First-principles data

Sr14Sn3As12 in R3 was studied in r²SCAN, where its density equals 4.77 g/cm³, its energy above competing phases equals -22 meV/atom and its cohesive energy equals 3.61 eV/atom.